{"formula": "Mn2SiO4", "sg": "#148", "xc": "r²SCAN", "cell volume (hexagonal axes) [Å³]": 1690, "number of formula units Z": 18}
{"formula": "SnInCuSe4", "sg": "#82", "xc": "r2SCAN+rVV10", "unit cell volume (14 atoms) [Å³]": 368.6}
{"formula": "Be3BaO4H", "sg": "#31", "xc": "r²SCAN", "unit-cell volume (Z = 4) [Å³]": 349.6}
{"formula": "Mg9Y2Sr", "sg": "#166", "xc": "r²SCAN", "unit cell volume (hexagonal axes) [Å³]": 967.3, "number of atoms in the cell": 36, "volume per atom [Å³]": 26.87}
{"formula": "NiMoTi4", "sg": "#123", "xc": "GGA-PBEsol", "volume of the conventional unit cell (6 atoms) [Å³]": 89.41}
{"formula": "MgBi2", "sg": "I4122", "xc": "PET-OMAD-S (machine-learned potential)", "unit cell volume [Å³]": 388.8, "number of atoms in the cell": 12}
{"formula": "Mg2CoZn2Cu", "sg": "C2/m", "xc": "vdW-DF3-opt2", "unit-cell volume (12 atoms) [Å³]": 172.3}
{"formula": "ordered Mg0.5Cd0.25Zn0.25Se", "sg": "#121", "xc": "r2SCAN+rVV10", "unit cell volume [Å³]": 409.6, "number of atoms in the cell": 16, "volume per atom [Å³]": 25.60}